First-principles data

[r2SCAN] SrCaHfO4 (P4122): unit-cell volume = 437.6 Å³, number of formula units Z = 4
[r2SCAN] monoclinic Tm2Ru2Sn (C2/c): cell volume V = 414.8 Å³, number of atoms in the cell = 20, volume per atom = 20.74 Å³
[PBEsol] Sc3GeN (Pm-3m): conventional cell volume (5 atoms) = 80.11 Å³
[PBE] trigonal KRb2AgCr2O8 (P-3m1): unit cell volume (14 atoms) = 247.0 Å³
[PET-OMAD-S (machine-learned potential)] tetragonal Ga5PAs4 (I-4): unit cell volume (20 atoms) = 442.9 Å³
[r2SCAN+rVV10] SnSiS2Te2 (P21): unit cell volume = 380.6 Å³, number of formula units Z = 2
[r2SCAN] orthorhombic Nb2Mn4Si5 (Ibam): cell volume = 582.6 Å³, number of atoms in the cell = 44, volume per atom = 13.24 Å³
[MACE-MPA-0 (machine-learned potential)] Hf2ZrTi2N5 (R-3m): unit cell volume (hexagonal axes) = 329.2 Å³, number of formula units Z = 3, volume per atom = 10.97 Å³
[r2SCAN] layered LiCoO2: unit cell volume (hexagonal axes, Z = 3) = 95.28 Å³
[PBEsol] orthorhombic Mg6Zn4CdSi (Cmmm): unit cell volume (Z = 2) = 430.4 Å³
[r2SCAN] Ca2RuZn6 (P-3m1): conventional cell volume = 161.3 Å³, number of atoms in the cell = 9
[HISS+SOC] orthorhombic Pt2CuGa (Pmmm): volume of the conventional unit cell (Z = 1) = 55.25 Å³
[r2SCAN+rVV10] rhombohedral Sn3AsO4F3 (R3): volume of the unit cell (hexagonal axes) = 574.8 Å³, number of formula units Z = 3
[r2SCAN] Ti2Au2Al3Ga (Fmmm): unit-cell volume = 503.5 Å³, number of formula units Z = 4
[r2SCAN] orthorhombic InNbWN4 (Imm2): unit cell volume (84 atoms) = 1045 Å³, volume per atom = 12.44 Å³
[r2SCAN] hexagonal Zr5Si4 (P63/mcm): cell volume V = 330.8 Å³, number of atoms in the cell = 18